Computed values

r2SCAN+rVV10 run on Cs2K2Pt2B (cesium potassium platinum boride) in I4/mmm, tetragonal finished: energy of formation = -0.15 eV/atom
DFT-r2SCAN run on Cs2KSrF5 (cesium potassium strontium fluoride) in I4mm, tetragonal finished: volume = 27.4 Å³/atom
MS2 run on HfSSe in P3m1, trigonal, two-dimensional crystal, 5-layer-thick film (remark: doubtful: it includes the strain energy of another functional's geometry) finished: cleavage energy = 0.00 J/m2
an optimally tuned hybrid with spin-orbit coupling run on defect chalcopyrite ZnGa2S4 in I-4 finished: theoretical band gap = 4.16 eV
DFT-r2SCAN run on BaBiAs2 in C2/m finished: net moment = 0.00 μB/atom
r2SCAN+D4 run on ClSeY in Pnma, orthorhombic finished: energy of formation = -2.41 eV/atom
r2SCAN+U run on MnCrF7 (manganese chromium fluoride) in Imma, orthorhombic finished: largest atomic moment = 2.40 μB, magnetisation = 0.00 T, lead of parallel spins over the best other order = -3.4 meV per magnetic atom
PET-OMAD, Reuss's bound at 300 K (on a structure that the potential relaxed and DFT didn't) run on PSiTc in Cm, monoclinic finished: Reuss bulk modulus at 300 K by a learned potential = 177 GPa
DFT-PBE run on elpasolite F6InKRb2 finished: energy of formation = -2.72 eV/atom
DFT-r2SCAN run on Ruddlesden–Popper NaO4SmTi in P4/nmm, tetragonal (remark: 4f moments left out) finished: net moment = 0.00 μB/atom
r2SCAN+rVV10 run on RbGeI3 in Cc finished: largest coupling of a shear thickness vibration = 30.6 %, largest transverse coefficient e31,f of a clamped film = 0.66 C/m², largest harvesting figure e31,f²/ε = 3.8 GPa
r2SCAN+rVV10 run on Ni4PtO6 (nickel platinum oxide) in P2/m, monoclinic finished: volume = 10.0 Å³/atom